DFT results

Compound, Symmetry, Functional, Modulus of elasticity in shear [GPa], Young's modulus [GPa], Poisson's ratio ν, Mass density [g/cm3], Bulk modulus [GPa], Elastic anisotropy index Aᵁ, observed
knorringite (Cr2Mg3Si3O12), -, r²SCAN+U, 68.7, 181, 0.32, 3.85, 164, 0.18, density = 3.85 g/cm³ (knorringite (garnet))
Pt2TaMg, "P4/mmm, tetragonal", DFT-r2SCAN, 96.9, 246, 0.27, 15.6, 178, 0.47, -